{"compound": "triclinic C9H8CuN4O3", "space_group": "P-1, No. 2", "method": "r2SCAN+rVV10", "E_VBM − E_VBM(opposite spin) [eV]": 0.12, "conduction band edge splitting ΔE_c between spin channels [eV]": 0.67}
{"compound": "A15 V3Ir", "space_group": "Pm-3n, No. 223", "system": "(110) surface, terminated by a half-occupied layer of V over V and Ir", "method": "r2SCAN", "WF [eV]": 4.12}
{"compound": "monoclinic KAsOF4", "space_group": "P2_1/c, No. 14", "method": "r2SCAN", "absolute value of the nuclear quadrupole coupling constant of arsenic [MHz]": 44.2, "highest-frequency As NQR line [MHz]": 22.7, "electric field gradient (EFG) V_zz at oxygen nuclei [×10²¹ V/m²]": -13.2, "η of the EFG at O": 0.89, "absolute value of the nuclear quadrupole coupling constant of oxygen [MHz]": 8.20, "highest-frequency O NQR line [MHz]": 2.21}
{"compound": "cubic Sr2TiAlO6", "space_group": "Fm-3m, No. 225", "method": "WC", "mean density of states in a window of roughly ±0.2 eV centred on E_F [states/eV per atom]": 0.445}
{"compound": "Tb2Mo3Si4", "space_group": "P21/c", "system": "(010) surface, ending in TbMo over Si", "method": "r2SCAN", "γ_surf [J/m²]": 2.12}
{"compound": "trigonal AgScSe2", "space_group": "P-3m1, No. 164", "method": "r2SCAN", "optical dielectric constant": 10.2, "ionic dielectric constant ε_ion": 13.2, "index of refraction": 3.20, "birefringence magnitude": 0.048, "R (below E_g)": 0.274, "high-frequency polarizability α_∞ [Å³ per formula unit]": 15.7}
{"compound": "MnP-type MoAs", "system": "uniaxially strained by -0.75% along [010]", "method": "r2SCAN", "a [Å]": 6.052, "unit cell dimension b [Å]": 3.355, "unit-cell edge length c [Å]": 6.385, "volumetric mass density [g/cc]": 8.755, "average nearest-neighbor distance ⟨d_NN⟩ [Å]": 2.538, "minimum first-shell coordination distance d_min of As [Å]": 2.538}
{"compound": "Ho6Mn23", "space_group": "Fm-3m", "method": "r2SCAN", "electron occupation of the 5d subshell per holmium atom": 2.3, "occupied Ho 5d band center relative to the Fermi level [eV]": -2.00, "electron occupation of the 3d subshell per manganese atom": 5.6, "occupied Mn 3d band center relative to the Fermi level [eV]": -3.06}
{"compound": "orthorhombic MgHfZnGa", "space_group": "Pmmm, No. 47", "method": "r2SCAN", "electric field gradient (EFG) V_zz at magnesium nuclei [×10²¹ V/m²]": 1.59, "η of the EFG at Mg": 0.25, "absolute value of the nuclear quadrupole coupling constant of magnesium [MHz]": 7.64, "highest-frequency Mg NQR line [MHz]": 2.26, "electric field gradient (EFG) V_zz at hafnium nuclei [×10²¹ V/m²]": -7.08, "η of the EFG at Hf": 0.44}
{"compound": "a-WO3", "system": "substitutional Re on the W site", "method": "HSE06", "remark": "this method missed its lab check; a learned potential made the glass", "std. dev. over sites, vertical level vs. VBM, 0 → +1 [eV]": 0.32, "std. dev. over sites, vertical level vs. VBM, -1 → 0 [eV]": 0.27}
{"compound": "orthorhombic As2SiO5", "space_group": "Cmc2_1, No. 36", "method": "PBEsol", "lowest optical phonon frequency at Γ (imaginary shown as negative) [cm-1]": 53.46, "mean electronic dielectric constant ε_∞": 3.611, "polarization-averaged long-wavelength refractive index": 1.900}
{"compound": "monoclinic Cu2Al2TeSe3", "space_group": "C2, No. 5", "method": "r2SCAN", "vibrational free energy at 50 K [meV atom⁻¹]": 32, "vibrational free energy at 100 K [meV atom⁻¹]": 28, "vibrational free energy at 200 K [meV atom⁻¹]": 8, "vibrational free energy at 298 K [meV atom⁻¹]": -23, "vibrational free energy at 600 K [meV atom⁻¹]": -159, "vibrational free energy at 1000 K [meV atom⁻¹]": -400}